Computed values

Formula  Symmetry  System  Theory  Remark  CBM effective mass [m_e]  experimental value
gallium phosphide (GaP)  -  with the lattice vectors of AlP  SCAN  -  0.30  unstrained GaP (zincblende, F-43m): electron mass 0.35 m_e (X minimum)
Li2O  Fm-3m  -2% biaxial strain in the (001) plane  mBJ  -  0.58  -
KAs₄O₆Br  P6/mmm  -  LDA  doubtful  0.94  -
K3AuO  Pm-3m  -1.5% biaxial strain in the (001) plane, other dimensions held  mBJ  doubtful  0.51  -
cristobalite-type boron arsenate  -  at 10 GPa  LDA  -  0.59  -
Al₂PAs  P4̄m2  -  PBE  -  0.30  -
cadmium metastannate (CdSnO₃)  C2/m  (100) in-plane biaxial strain of +0.8%  PBEsol  -  0.20  -
RbHgBr₃  Pnma  -  r²SCAN+rVV10  -  0.68  -
NaLi₃B₄O₈  P1  -  PBEsol  -  0.62  -
CuSe₂Br  P2₁/c  -  r2SCAN  -  1.80  -
Li₄FeAs₂  Pma2  -  r2SCAN  -  3.22  -
Li₄Ta₃NbO₁₂  R3  -  r2SCAN  doubtful  1.31  -
zinc-blende ZnSe  F-43m  -1.5% biaxial strain in the (001) plane  r²SCAN+D3(BJ)  -  0.13  unstrained ZnSe (F-43m): electron mass 0.16 m_e (zone-centre band edge, estimated for 0 K)
wolframite-type MgWO4  P2/c  -  r2SCAN  -  2.85  -
InGaS3  Ama2  -  r²SCAN+rVV10  -  0.34  -
germanium carbide (GeC)  R3̄m  uniaxial strain ∥ [11̄00]: +3%, transverse dimensions constant  GFN1-xTB (tight binding)  -  0.12  -